DFT results

crystal; symmetry; theory; volume of the conventional unit cell (hexagonal axes, 96 atoms) [Å³]
CuZn7Al7GeP8S8; R3m; r²SCANh; 1905